Calculated properties

FeScIrO₆ in P4₂nm
functional: r2SCAN+U
magnetic moment: 0.22 μB/atom

LaTaO₄ in I4₁/a
functional: r2SCAN meta-GGA
magnetic moment: 0.00 μB/atom